- ZnMnCl$_4$ in P2/m: r²SCAN+U+rVV10 unit cell volume 131.5 Å³, number of atoms in the cell 6